compound	symmetry	system	functional	electronic heat capacity coefficient [mJ/(mol K²)]
AlMoSb	I4mm, no. 107	(1 0 0) slab, 3.4 Å thick	PBEsol+DMFT	9.975
AlCr₂Zr₂C₃	P6₃/mmc, no. 194	cell parameters taken from Ti₂Cr₂AlC₃	PBEsol+DMFT	13.368